| Formula | Space group | Case | Method | Remark | Lattice thermal conductivity in its best direction at 300 K by the Boltzmann equation in r2SCAN+U [W/(m K)] | Mean lattice thermal conductivity with one isotope of each element at 300 K by the Boltzmann equation in r2SCAN+U [W/(m K)] | Lattice thermal conductivity along b at 300 K by the Boltzmann equation in r2SCAN+U [W/(m K)] | Lattice thermal conductivity along c at 300 K by the Boltzmann equation in r2SCAN+U [W/(m K)] |
|---|---|---|---|---|---|---|---|---|
| NiCr2O7 (nickel(II) dichromate) | P21/c, no. 14 | temperature: 300 | r2SCAN+U | without scattering by spins | 1.89 | 1.49 | 1.24 | 1.41 |